Computed values

Calculations on CuBe in Pm3̄m with DFT-r2SCAN yield an occupation n_3d per Cu atom of 9.6 and a centre of gravity of the occupied Cu 3d states with respect to the Fermi energy of -3.89 eV. With DFT-r2SCAN, we obtain for NbSn₂ in P6₂22 a density of states at the Fermi level with spin-orbit coupling of 0.67 per eV per atom. Calculations on RbBiH₂F₈ in P1̄ with r²SCAN+rVV10 shifted to the HSE06 gap yield an optical absorption edge at 1 μm⁻¹ (direct transitions only) of 5.18 eV, a calculated energy difference ΔE (absorption onset minus band gap) of 0.04 eV, an optical absorption edge at 10 μm⁻¹ (direct transitions only) of 5.75 eV, a coefficient of direct absorption for 589 nm light of 0.00 per μm and an ideal solar conversion efficiency of a 0.5 micron thick PV cell without phonon-assisted absorption of 0.0 %. With DFT-r2SCAN, we obtain for RuAsO₄ in I4₁md a ΔHf of -1.16 eV per atom.